Cd4ZnS5 [R3m] was studied in the study of doping limits (r2SCAN, against HSE06's band edges), where its n-type pinning energy below the CBM equals -0.54 eV, its p-type doping limit relative to the valence band maximum equals 0.00 eV and its min(n-type doping limit below CBM, p-type doping limit above VBM) equals -0.54 eV.

Ba2GeAs2 [P21/c] was studied in the study of doping limits (r2SCAN, against HSE06's band edges), where its n-type pinning energy below the CBM equals -0.35 eV and its p-type doping limit relative to the valence band maximum equals -0.55 eV.

SmAgO2 [R-3m] was studied in the study of doping limits (r2SCAN, against HSE06's band edges), where its n-type pinning energy below the CBM equals 1.48 eV and its p-type doping limit relative to the valence band maximum equals 0.53 eV.

Within the study of doping limits (r2SCAN+rVV10, against HSE06's band edges), Pb3Bi2Po2S4 [R-3m] is found to have an n-type pinning energy below the CBM of -0.19 eV and a p-type doping limit relative to the valence band maximum of 0.38 eV.

Within the study of doping limits (r2SCAN+rVV10, against HSE06's band edges), Sm2(CN2)3 [C2/m] is found to have an n-type pinning energy below the CBM of -0.41 eV, a p-type doping limit relative to the valence band maximum of 1.04 eV and a max(n-type doping limit below CBM, p-type doping limit above VBM) of 1.04 eV.